First-principles data

[DFT-r2SCAN] CoZr3 (No. 121): Zr 4d PDOS at E_F (states/eV/Zr atom) = 1.00, Co 3d PDOS at E_F (states/eV/Co atom) = 0.66
[DFT (LDA)] CsCl-type potassium hydride (No. 221), ε_biax = -2.4% in the (001) plane (remark: without LO-TO splitting): highest-frequency Γ mode without LO–TO splitting = 538 cm^-1